Simulation summary

## glassy Zn0.4Si0.36B0.24O1.48
r2SCAN results
remark: a learned potential made the glass
static dielectric constant: 6.333

## glassy zirconium aluminum hafnium oxynitride (Zr0.42Al0.3Hf0.28O1.586N0.176)
r2SCAN results
remark: a learned potential made the glass
static dielectric constant: 20.542

## glassy Ta0.55Hf0.27Zr0.1Nb0.08O2.31
r2SCAN results
remark: a learned potential made the glass
static dielectric constant: 17.959

## glassy Te0.39Ge0.36As0.25
r2SCAN results
remark: a learned potential made the glass
static dielectric constant: 22.664

## amorphous Si74Mg26 oxynitride with 39% N
r2SCAN results
remark: a learned potential made the glass
static dielectric constant: 6.98

## glassy La0.52Al0.21Lu0.16Sc0.11Ox
r2SCAN results
remark: a learned potential made the glass
static dielectric constant: 20.340

## amorphous Sb44Se56
r2SCAN results
remark: a learned potential made the glass
static dielectric constant: 27.074

## amorphous Hf–Ta–O (29.9 at.% Hf, 3 at.% Ta and 67.2 at.% O)
r2SCAN results
remark: a learned potential made the glass
static dielectric constant: 19.704

## amorphous Al77Si12B11 oxynitride with 33% N
r2SCAN results
remark: a learned potential made the glass
static dielectric constant: 8.485

## glassy silicon boron calcium oxynitride (Si0.64B0.24Ca0.12O1.012N0.499)
r2SCAN results
remark: a learned potential made the glass
static dielectric constant: 6.196

## glassy Al0.63Si0.22B0.15O1.61
r2SCAN results
remark: a learned potential made the glass
static dielectric constant: 6.401